LaCoSi3 in Fmm2
functional: MACE-MPA-0 (machine-learned potential)
cell volume V (Z = 4): 339.3 Å³
volume per atom: 16.97 Å³

LaRhAs in I41md
functional: PET-OMat-S (machine-learned potential)
volume of the conventional unit cell: 268.1 Å³
number of atoms in the cell: 12

TaMoAsP in Imm2
functional: DFT (r2SCAN)
volume of the conventional unit cell (8 atoms): 127.3 Å³

GeSn<sub>4</sub>SeTe<sub>4</sub> in I4mm, No. 107
functional: DFT (r2SCAN)
volume of the conventional unit cell: 614.7 Å³
number of formula units Z: 2

VAuO<sub>2</sub> in R-3m, No. 166
functional: PET-OMat-S (machine-learned potential)
unit cell volume (hexagonal axes, 12 atoms): 186.7 Å³
volume per atom: 15.56 Å³

Zn<sub>3</sub>Pd<sub>5</sub>Sr<sub>4</sub> in P-6m2, No. 187
functional: revTPSS
unit cell volume (12 atoms): 279.4 Å³
volume per atom: 23.28 Å³

AlCdSbS in R3m, No. 160
functional: DFT (PBEsol)
unit cell volume (hexagonal axes): 323.1 Å³
number of formula units Z: 3

GaMnTlF<sub>6</sub> in P312, No. 149
functional: r²SCAN+U
cell volume: 151.3 Å³
number of formula units Z: 1